Computed values

## SnMo$_3$Se$_8$ (Imm2)
PBE+D3(BJ) results
volume of the unit cell (Z = 2): 509.0 Å³

## Nb$_4$SiC$_2$P (P-6m2)
AM05 results
volume of the unit cell (8 atoms): 108.4 Å³

## Ho2Pd2In (P4/mbm)
r2SCAN results
volume of the unit cell: 214.5 Å³
number of atoms in the cell: 10
volume per atom: 21.45 Å³

## LiBiCl6 (R-3)
PET-MAD-S 1.6 (machine-learned potential) results
volume of the unit cell (hexagonal axes, 24 atoms): 608.7 Å³

## Ti$_3$AuSb$_5$ (P6$_3$/mcm)
r2SCAN+rVV10 results
volume of the unit cell: 381.1 Å³
number of formula units Z: 2
volume per atom: 21.17 Å³

## RuInAs$_2$ (Pmn2$_1$)
r2SCAN+rVV10 results
volume of the unit cell: 154.3 Å³
number of formula units Z: 2
volume per atom: 19.29 Å³

## Cs2VI5Br (I4mm)
PBEsol results
remark: doubtful: it relaxed to a cell whose proportions differ from the given one's by over 8%
volume of the unit cell: 690.7 Å³
number of formula units Z: 2

## Li$_2$SbNbO$_6$ (Amm2)
MACE-MPA-0 (machine-learned potential) results
volume of the unit cell (20 atoms): 297.2 Å³

## rock-salt CoO (Fm-3m)
r2SCANh results
volume of the unit cell (8 atoms): 75.92 Å³

## Sc$_8$AsP$_3$Te$_4$ (R-3m)
r2SCAN results
volume of the unit cell (hexagonal axes): 1064 Å³
number of formula units Z: 3

## V3MoRu12 (Imm2)
r2SCAN results
volume of the unit cell (Z = 2): 435.1 Å³
volume per atom: 13.60 Å³

## α-GeSe (Pnma)
rVV10 results
volume of the unit cell: 199.9 Å³
number of atoms in the cell: 8

## TaTi$_2$Si$_3$C$_6$ (P3m1)
rMS-RPBEl results
volume of the unit cell: 144.4 Å³
number of formula units Z: 1
volume per atom: 12.03 Å³

## ordered CoGe$_{0.25}$Si$_{0.75}$ (P2$_1$)
GFN1-xTB (tight binding) results
volume of the unit cell: 202.8 Å³
number of atoms in the cell: 16

## Ga$_3$AlN$_4$ (P3m1)
PET-OMat-S (machine-learned potential) results
volume of the unit cell: 183.5 Å³
number of formula units Z: 2
volume per atom: 11.47 Å³

## Sb2Cl3I3 (P31m)
PBE+D3(BJ) results
volume of the unit cell: 281.2 Å³
number of formula units Z: 1

## Sr$_5$In$_2$P$_6$ (Pbam)
r2SCAN+rVV10 results
volume of the unit cell (Z = 2): 682.5 Å³
volume per atom: 26.25 Å³

## K2O (Pnma)
PBEsol results
volume of the unit cell: 237.4 Å³
number of atoms in the cell: 12

## Ne (Im-3m)
LDA results
volume of the unit cell (2 atoms): 29.15 Å³

## TaVGe (P4/nmm)
PET-OMAD-S (machine-learned potential) results
volume of the unit cell (6 atoms): 89.35 Å³

## Pb2HfRuO6 (Fm-3m, #225)
MACE-MPA-0 (machine-learned potential) results
volume of the unit cell: 542.2 Å³
number of atoms in the cell: 40
volume per atom: 13.56 Å³

## Na$_2$In$_2$GeS$_6$ (Cc)
MS2 results
volume of the unit cell (Z = 4): 1127 Å³

## Bi4SSeTe4 (C2/m, #12)
PET-MAD-S 1.6+D3(BJ) (machine-learned potential) results
volume of the unit cell: 639.1 Å³
number of formula units Z: 2

## YScAl4 (F-43m)
MACE-MPA-0 (machine-learned potential) results
volume of the unit cell: 464.2 Å³
number of atoms in the cell: 24